Simulation summary

Task: estimate the rev-vdW-DF2 result for TaSn3S8 (P-3m1, trigonal).
Answer: volume of the conventional unit cell (Z = 1) 265.1 Å³ and volume per atom 22.09 Å³

Q: What does HSE06+D3 give for CdI2-type MgI2 (P-3m1)?
A: The volume of the conventional unit cell is 96.78 Å³, the number of atoms in the cell is 3 and the volume per atom is 32.26 Å³.